cubic ScNiZn3 (Pm-3m, No. 221); r²SCAN; L* value: 80; colour parameter a*: 8; yellowness (b*): 10; C* (CIELAB color): 12
rhombohedral ordered Ba0.25Sr0.75I2 (R-3m, No. 166); r2SCAN+rVV10; formation enthalpy: -1.94 eV atom⁻¹
monoclinic NaLi3CrSbO6 (C2, No. 5); r2SCAN+U; magnitude of the spin contribution to the chromium magnetic moment in the presence of SOC: 2.44 Bohr magnetons
half-Heusler ScNiBi, valence-band holes; HSE06+SOC; maximum S²σ/τ at room temperature: 6.0 ×10¹⁰ W/(m K² s); maximum S²σ/τ at 600 K: 16 ×10¹⁰ W/(m K² s); maximum S²σ/τ at 900 K: 27 ×10¹⁰ W/(m K² s)